Simulation summary

crystal  symmetry  case  theory  median MFP of heat-carrying phonons [nm]  median group velocity of heat-carrying phonons [km s⁻¹]  median lifetime of heat-carrying phonons [ps]
V3B4 (vanadium boride)  Immm, #71  at 600 K  r2SCAN  120  6.0  17
Tm2S3 (thulium(III) sulfide)  R-3c, #167  at 600 K  r2SCAN  55  2.2  18
GdCrTeO6  P-31c, #163  at 300 K  r2SCAN+U  39  2.7  14
YBi(PO4)2  I-4m2  at 300 K  r2SCAN  34  3.0  11
Cs2Te5 (cesium telluride)  Cmcm, #63  at 300 K  r2SCAN+rVV10  9.7  1.2  6.7
SnRuSbO6  P4_2nm, #102  at 300 K  r2SCAN  100  3.6  24
Sr3Cr(BO3)3  R-3, #148  at 600 K  r2SCAN+U  14  3.3  3.9
Gd4Zr3O12 (gadolinium zirconium oxide)  P-1, #2  at 300 K  r2SCAN  66  3.1  17